Computed values

## ThPt3 [Cmcm, orthorhombic]
r2SCAN results
total magnetic moment: 0.00 μB per formula unit

## RbScCl3 [P6_3/mmc, hexagonal]
HSEsol results
total magnetic moment: 0.00 μB per formula unit

## SmZrN2 [R-3m, rhombohedral]
PBEsol results
remark: 4f moments left out
total magnetic moment: 0.00 μB per formula unit

## K3Pr2YS6 [C2/m, monoclinic]
HSE06 results
remark: another spin order may be lower
total magnetic moment: 4.00 μB per formula unit

## AgHf2Se4 [P63/mmc]
r2SCAN+rVV10 results
total magnetic moment: 0.00 μB per formula unit

## Li3Sc3Pt2Sn3 [Imm2, orthorhombic]
r2SCAN results
total magnetic moment: 0.00 μB per formula unit

## ZrGe2 [Cmcm, orthorhombic]
r2SCAN results
total magnetic moment: 0.00 μB per formula unit

## ZrTi3Fe2As3 [Amm2, orthorhombic]
r2SCAN results
remark: another spin order may be lower
total magnetic moment: 4.12 μB per formula unit

## ReMn7N2 [P4/mmm, tetragonal]
r2SCAN results
total magnetic moment: 8.32 μB per formula unit

## EuRu4B4 [P4_2/nmc, tetragonal]
PBE results
total magnetic moment: 0.00 μB per formula unit

## BaGeCl4 [C2/c, monoclinic]
vdW-DF-cx results
total magnetic moment: 0.00 μB per formula unit

## KGaSe2 [C2/c, monoclinic]
r2SCAN results
total magnetic moment: 0.00 μB per formula unit